Simulation summary

When MnCO3 (R-3c) is measured, the formation enthalpy is -894.1 kJ/mol (hexagonal). Calculations on rhodochrosite (MnCO3) [No. 167] with PBE0 yield a formation energy of -1.75 eV/atom.

With MACE-MPA-0 (machine-learned potential), we obtain for rhombohedral ordered AlAs0.4Sb0.6 [No. 166] a formation energy of -0.06 eV/atom.

When Sb2Se3 (orthorhombic, Pnma) is measured, the formation enthalpy is -127.6 kJ/mol (298 K). With r2SCAN+rVV10, we obtain for Sb2Se3 [P21/m] a formation energy of -0.27 eV/atom.

With r2SCAN+rVV10, we obtain for monoclinic SnIrSe [No. 14] a formation energy of -0.47 eV/atom.

Calculations on W2Al [P-3m1] with r²SCAN yield a formation energy of -0.03 eV/atom.

With PET-OMat-S (machine-learned potential), we obtain for Sn2PbSi [I-42d] a formation energy of 0.19 eV/atom.

Calculations on monoclinic Ag2PbCl4 [No. 12] with WC yield a formation energy of -0.80 eV/atom.

With r²SCAN, we obtain for orthorhombic Mn5Rh6Al [No. 71] a formation energy of -0.56 eV/atom.

With r2SCAN+rVV10, we obtain for trigonal AgSb4Se7 [No. 164] a formation energy of -0.25 eV/atom.

Calculations on monoclinic Ba2As2O5 [No. 14] with r²SCAN yield a formation energy of -2.23 eV/atom.

With r²SCAN, we obtain for La4TaN5 [I4] a formation energy of -1.50 eV/atom.

Calculations on orthorhombic FeGaF5 [No. 71] with r2SCAN+U yield a formation energy of -2.73 eV/atom.

Calculations on rhombohedral BaPtCuZn [No. 160] with r2SCAN+SOC yield a formation energy of -0.50 eV/atom.

With r²SCAN, we obtain for rhombohedral K3Ag3Bi2 [No. 166] a formation energy of -0.34 eV/atom.

Calculations on rhombohedral Y3AlN4 [No. 160] with MACE-MPA-0 (machine-learned potential) yield a formation energy of -1.30 eV/atom.

With SevenNet-l3i5 (machine-learned potential), we obtain for cubic CsLi2Sb [No. 225] a formation energy of -0.34 eV/atom.